DFT results

crystal, symmetry, system, method, remark, result
La4Zn3, No. 166, -, r2SCAN, -, lanthanum 5d density of states at the Fermi energy per eV per lanthanum atom 1.60; lanthanum 4f density of states at the Fermi energy per eV per lanthanum atom 0.13; zinc 3d density of states at the Fermi energy per eV per zinc atom 0.023
HfGeTe4, No. 36, -, r2SCAN+rVV10, -, bulk elastic modulus 29 GPa
(1-10) Na2ZrGe2O7 surface, No. 2, "O-terminated, with O and Na beneath", r2SCAN, -, computed electronic band gap of the surface 3.79 eV
Rh3Ga5, P-1, -, r2SCAN, -, mean Rh Bader volume 17.6 Å^3; mean Ga Bader volume 13.4 Å^3
RbOsF8, No. 129, -, r2SCAN, -, shortest Os–F distance 1.89 Å; shortest Rb–F distance 3.00 Å
HgPbP14, Pnma, "C on P's site, site 4c at 0.09 0.25 0.39", r2SCAN with HSE06 band edges, further charges may be stable, zero-phonon transition energy for electron capture by the q = 0 defect 1.37 eV; Franck-Condon shift dFC for capture of an electron by a center of charge 0 0.23 eV; average vibrational quantum for electron capture by a centre of charge 0 46 meV; lower limit on the Huang–Rhys factor for electron capture by a center of charge 0 5.0; classical ΔEb for nonradiative electron capture at charge 0 1.42 eV; photoluminescence peak energy for radiative recombination of a conduction-band electron with the defect in charge state 0 1.14 eV
MgHgS2, No. 8, holes, r2SCAN+SOC, -, "max. power factor/τ (Seebeck magnitude ≥ 100 μV/K, T = 300 K) 8.0 ×10¹⁰ W/(m K² s)"
TiCrSi4, P2, -, r2SCAN, -, shear modulus G 143 GPa; E 331 GPa; negative ratio of transverse to axial strain 0.15; theoretical density 4.58 g/cc; bulk modulus 159 GPa; elastic anisotropy index Aᵁ 0.08
V3WSi2, No. 42, -, PET-OMAD-S (machine-learned potential), -, bulk elastic modulus 206 GPa
Y2MgRu3, No. 194, -, r2SCAN, "metallic, and in good metals electrons carry most of the heat", ratio of bulk modulus to shear modulus 5.07; longitudinal wave speed cL 4.55 km/s; transverse speed of sound 1.80 km/s; average elastic wave velocity vm 2.04 km/s; Debye temperature θD 229 K; minimum lattice contribution to the thermal conductivity 0.64 W/m-K
Ta5Mo2, C2/m, -, r2SCAN, -, L* value 78; a* value 1; CIE b* 2; chroma (C*ab) 2
In2SeS, Imm2, -, PET-OMAD-S+D3(BJ) (machine-learned potential), -, VRH shear modulus G 17.60 GPa; isotropic Young's modulus in the Voigt–Reuss–Hill (VRH) scheme 45.36 GPa; Poisson's ratio (Hill) 0.288
SrSn(AsO4)2, No. 147, -, r2SCAN, -, E_f -1.9 eV per atom
Mn3GaN, No. 123, -, HSE06, not the ground state, net spin moment 0.0 μ_B/atom
BaSr3O4, No. 65, -, vdW-DF2, doubtful, directionally averaged hole effective mass (harmonic mean) 1.099 m₀
Ag1 I3 O8, No. 30, "Sm dopant on an Ag site, 2b (0.5, 0, 0.03)", r2SCAN with HSE06 band edges, further charges may be stable, emission FWHM at 300 K for electron capture in charge state +1 0.61 eV